Computed values

- NaO3 (space group Imm2): DFT-HSE06 volume of the conventional unit cell (Z = 2) 102.3 Å³
- Ca1 O6 S1 W1 (space group P3, No. 143): rMS-RPBEl volume of the conventional unit cell (Z = 1) 130.6 Å³, volume per atom 14.52 Å³
- rock-salt LuS (space group Fm-3m): optB88-vdW volume of the conventional unit cell (8 atoms) 154.0 Å³
- BaGaAlTe4 (space group P4/nbm): PET-OMat-S+D3(BJ) (machine-learned potential) volume of the conventional unit cell (14 atoms) 474.8 Å³
- P1 Sc2 Se1 (space group C2/m, No. 12): DFT-HSE06 volume of the conventional unit cell (Z = 2) 154.0 Å³
- Ag2 K1 S4 Sb1 (space group I-42m, No. 121): vdW-DF2 volume of the conventional unit cell (16 atoms) 451.5 Å³, volume per atom 28.22 Å³
- Bi2 Sb1 Sc1 (space group Cmc21, No. 36): AM05 volume of the conventional unit cell 432.0 Å³, number of formula units Z 4
- N4 Nb3 Ta1 (space group C2/m, No. 12): DFT-r2SCAN volume of the conventional unit cell 340.8 Å³, number of formula units Z 4
- TaVPd4Ni2 (space group C222): DFT-PBEsol volume of the conventional unit cell 216.4 Å³, number of formula units Z 2, volume per atom 13.53 Å³
- Ca1 Te4 Y2 (space group C2/m, No. 12): DFT-r2SCAN volume of the conventional unit cell (Z = 2) 493.6 Å³
- Ti2AsTe2 (space group R-3m): r²SCAN+rVV10 volume of the conventional unit cell (hexagonal axes, 15 atoms) 345.5 Å³
- Pt6Si2Ge (space group P-6): DFT-PBEsol volume of the conventional unit cell (Z = 1) 131.7 Å³
- Hf3 O20 Sn7 (space group P2/m, No. 10): DFT-r2SCAN volume of the conventional unit cell 366.9 Å³, number of formula units Z 1
- CsRbSrTe2O8 (space group R3m): SevenNet-l3i5 (machine-learned potential) volume of the conventional unit cell (hexagonal axes) 779.4 Å³, number of atoms in the cell 39
- ordered Cd0.2Hg0.8S (space group Cm, No. 8): Stillinger-Weber (force field) volume of the conventional unit cell (20 atoms) 501.4 Å³
- Hg1 Pb2 S5 Sn2 (space group Cm, No. 8): rev-vdW-DF2 volume of the conventional unit cell 529.3 Å³, number of formula units Z 2
- Ca4 In5 N4 (space group I4/mmm, No. 139): r²SCAN+rVV10 volume of the conventional unit cell 484.9 Å³, number of atoms in the cell 26
- Cd5 S2 Se3 (space group I4/mmm, No. 139): DFT-PBEsol volume of the conventional unit cell 427.9 Å³, number of formula units Z 2
- Nb14PtSn (space group Cmmm): DFT-r2SCAN volume of the conventional unit cell (32 atoms) 575.7 Å³
- Ir1 P1 Te1 (space group Pca21, No. 29): DFT-r2SCAN volume of the conventional unit cell 224.0 Å³, number of atoms in the cell 12
- cubic Ba2BiTaO6 (space group Fm-3m): DFT-PBEsol volume of the conventional unit cell (40 atoms) 633.6 Å³
- Cd1 Hg1 Se4 Zn2 (space group Pm, No. 6): DFT (LDA) volume of the conventional unit cell 194.8 Å³, number of formula units Z 1
- Hf1 Ni1 (space group Pnma, No. 62): DFT-r2SCAN volume of the conventional unit cell (16 atoms) 255.8 Å³, volume per atom 15.99 Å³
- Ge1 Ni1 P1 (space group Pmn21, No. 31): DFT-r2SCAN volume of the conventional unit cell 86.46 Å³, number of formula units Z 2